Q: What does r2SCAN+rVV10 give for TlCaTeBr in #160?
A: The electrons per atom (filled shells, Tl 6s) is 1.9, the band centre from the valence band top (filled shells, Tl 6s) is -4.52 eV, the electrons per atom (filled shells, Tl 6p) is 1.1, the electrons per atom (filled shells, Te 5s) is 1.8, the band centre from the valence band top (filled shells, Te 5s) is -10.05 eV and the electrons per atom (filled shells, Te 5p) is 4.9.

Task: estimate the r2SCAN, intrinsic part, bands filled at 300 K result for LaSbTe in P4/nmm.
Answer: spin Hall conductivity in r2SCAN with the spin along its own flow 62 ħ/e S/cm and spin Hall conductivity in r2SCAN 11 ħ/e S/cm

Task: estimate the r2SCAN meta-GGA result for ScSbO3 in #160.
Answer: powder d 5.29 pm/V, largest d with pump and harmonic polarised alike 6.96 pm/V and Miller ratio 0.139 pm/V

Q: What does r2SCAN+U give for MgCo2(PO4)2F2 in #2?
A: The field gradient Vzz (Mg) is -0.92 ×10²¹ V/m², the field gradient's asymmetry (Mg) is 0.82, the quadrupole coupling size (Mg) is 4.42 MHz, the highest NQR line (Mg) is 1.20 MHz, the field gradient Vzz (P) is -2.84 ×10²¹ V/m² and the field gradient's asymmetry (P) is 0.47.

Task: estimate the r2SCAN meta-GGA result for PbBe2(PO4)2 in #14.
Answer: elastic constant (C46) -5.5 GPa

Q: What does r2SCAN meta-GGA give for MnNi5Rh2 in #55?
A: The nearest neighbours (Ni–Rh) is 2.52 Å, the nearest neighbours (Ni–Ni) is 2.55 Å and the nearest neighbours (Mn–Ni) is 2.56 Å.

Q: What does r2SCAN meta-GGA give for YRhAl11 in C2/m?
A: The elastic constant (C44) is 45.3 GPa, the elastic constant (C55) is 44.6 GPa, the elastic constant (C66) is 47.2 GPa, the elastic constant (C15) is -0.8 GPa, the elastic constant (C25) is -12.8 GPa and the elastic constant (C35) is 6.0 GPa.

Task: estimate the r2SCAN meta-GGA result for FeCo7 in #166.
Answer: volume 11.1 Å³ per atom